Simulation summary

crystal; space group; method; result
Sr4Fe3WO12; P4/mmm; r2SCAN+U shifted to the HSE06 gap; "refractive index perpendicular to the c axis at 589 nm 1.81; nc(589 nm) 2.48"
Ca2Ti6O11N2; Cm; r2SCAN shifted to the HSE06 gap; "refractive index n at 24° from [100] (λ = 589 nm) 2.26; principal index of refraction at λ = 589 nm with vibration direction 34° from c 2.42; index of refraction for b-polarized light (589 nm) 2.58"